MgCdZn5O7 (R3m, #160) by MACE-MPA-0 (machine-learned potential) => bulk modulus B 118 GPa
Zr2GaSb3 (P-4m2) by r²SCAN => a-axis length 3.933 angstrom, c-axis lattice parameter 8.769 angstrom, crystallographic density Dx 7.558 g/cm3, mean nearest-neighbor separation 2.916 angstrom
CsPO2S (P-1, #2), at a temperature of 300 K by r2SCAN+rVV10 => wavenumber below which vibrational modes carry 50% of the heat current 22 cm⁻¹
(001)-oriented V4Al5 surface (I4/mmm, #139), 3.5 Å thick by PBEsol => WF 4.3 eV